{"formula": "Fd-3m YIr2(110) on Pnma Rb2ZnCl4(010)", "xc": "r2SCAN+rVV10", "minimum atom–atom distance between film and substrate [Å]": 2.42, "interface dipole [eV]": 0.40}